{"compound": "Dy2GeCl2", "space_group": "R-3m", "method": "HSE06", "remark": "with a gap too narrow to bar tunnelling", "drain-induced barrier lowering of the n-type transistor [mV/V]": 109, "subthreshold swing of the n-type transistor [mV per decade]": 78}